DFT results

| Formula | Symmetry | System | Theory | Remark | Net spin moment of the cell [μB] | Largest spin moment on one atom [μB] |
|---|---|---|---|---|---|---|
| geikielite (TiMgO3) | R-3 | substitutional Cr impurity at the Ti site, 1 in 8 | r2SCAN+rVV10 | - | 2 | 1.727 |
| NbSc2LiO6 | R3 | neutral missing Sc atom (site 2 of 2), 40-atom cell | DFT (PBEsol) | - | 1 | 0.547 |
| V2Ca3O8 | C2/m | substitutional Ti impurity at the vanadium site, 1 in 8 | PBEsol+U | - | 1.002 | 0.527 |
| MnNa2GeO4 | Pc | substitutional Fe impurity at the Mn site, 1 in 4 | BEEF-vdW | - | 19.07 | 4.392 |
| RbK3Cu2As2 | Pm | neutral Rb vacancy, 32-atom cell | DFT (PBEsol) | doubtful | 0.479 | 0.043 |
| SnCr2MnO6 | R3 | substitutional Fe impurity at the Cr site (site 2 of 2), 1 in 8 | r2SCAN+rVV10 | - | 6 | 4.258 |
| Tl2ScKI6 | R3 | neutral interstitial Tl, 30-atom cell | DFT (r2SCAN) | - | 1 | 0.574 |
| ScGe2TaO8 | I-4 | substitutional W impurity at the Ta site, 1 in 4 | r2SCAN+rVV10 | - | 1 | 0.590 |